Calculations on BeCdZnSe₃ in Imm2 with MACE-MPA-0 (machine-learned potential) yield a unit-cell volume (12 atoms) of 279.9 Å³.

With EAM (force field), we obtain for TaW₂ in I4/mmm a unit-cell volume (6 atoms) of 98.65 Å³.